Calculated properties

TaWS4 (space group P-6m2) was studied in HSE06+D3(BJ), where its unit cell volume (6 atoms) equals 103.8 Å³. Within HSE, TlPtAsO₆ (space group P312) is found to have a unit cell volume of 104.0 Å³ and a number of formula units Z of 1. Nd₅Ta₂O₁₂ (space group C2/m) was studied in r²SCAN, where its unit cell volume (38 atoms) equals 564.7 Å³ and its volume per atom equals 14.86 Å³. Pb2SSe (space group R-3m) was studied in PET-OMat-S (machine-learned potential), where its unit cell volume (hexagonal axes, 12 atoms) equals 342.2 Å³ and its volume per atom equals 28.52 Å³. Within HSE, BAl4P4As (space group I-4) is found to have a unit cell volume of 375.1 Å³ and a number of formula units Z of 2. In₂AlBSb₄ (space group Amm2) was studied in GGA-PBEsol, where its unit cell volume (16 atoms) equals 458.1 Å³ and its volume per atom equals 28.63 Å³. Au4Sn2BiSb (space group P2) was studied in GGA-PBEsol, where its unit cell volume equals 370.2 Å³ and its number of formula units Z equals 2. KPbTiCl₆ (space group Cc) was studied in r2SCAN+U+rVV10, where its unit cell volume (Z = 4) equals 927.7 Å³. Within MACE-MPA-0 (machine-learned potential), Sr2PtZn3 (space group R-3m) is found to have a unit cell volume (hexagonal axes, Z = 3) of 382.2 Å³ and a volume per atom of 21.23 Å³. Within GGA-PBEsol, BaMn2Pb2 (space group Fmmm) is found to have a unit cell volume of 536.9 Å³ and a number of formula units Z of 4. Ag₂ZnGeSe₂Te₂ (space group C2) was studied in HSE, where its unit cell volume (Z = 2) equals 446.0 Å³. iridium(III) sulfide (space group Pbcn) was studied in r²SCAN, where its unit cell volume equals 316.0 Å³ and its number of atoms in the cell equals 20. Within r²SCAN, Fe₂NiSi₃ (space group P2₁2₁2₁) is found to have a unit cell volume (Z = 4) of 260.6 Å³. Within GGA-PBEsol, calcium sulfate (space group F4̄3m) is found to have a unit cell volume (24 atoms) of 607.5 Å³ and a volume per atom of 25.31 Å³. Within rev-vdW-DF2, tin ditelluride (space group R3̄m) is found to have a unit cell volume (hexagonal axes) of 283.3 Å³ and a number of atoms in the cell of 9. Pb₂ZrSnO₆ (space group Fmm2) was studied in GGA-PBE, where its unit cell volume equals 581.9 Å³, its number of formula units Z equals 4 and its volume per atom equals 14.55 Å³. U₅Ge₄ (space group P6₃/mcm) was studied in r²SCAN, where its unit cell volume equals 416.3 Å³ and its number of formula units Z equals 2. Within DFT-LDA, ordered AlP₀.₅As₀.₅ (space group R3m) is found to have a unit cell volume (hexagonal axes) of 254.1 Å³ and a number of atoms in the cell of 12. Within r²SCAN, ordered Rb₀.₈K₀.₂I (space group I4/mmm) is found to have a unit cell volume (20 atoms) of 990.6 Å³. PtCuBe₂ (space group P4/mmm) was studied in r²SCAN, where its unit cell volume (Z = 1) equals 42.20 Å³. W₂IrRh₅ (space group Amm2) was studied in GGA-PBEsol, where its unit cell volume (16 atoms) equals 222.9 Å³. Within r²SCAN, molybdenum difluoride dioxide (space group Cc) is found to have a unit cell volume (Z = 12) of 916.8 Å³ and a volume per atom of 15.28 Å³. Within PET-OMAD-S (machine-learned potential), K₂Te₅ (space group C2/m) is found to have a unit cell volume of 499.9 Å³ and a number of formula units Z of 2. Within r²SCAN, BiFeBr4 (space group P4/nnc) is found to have a unit cell volume of 818.6 Å³ and a number of atoms in the cell of 24.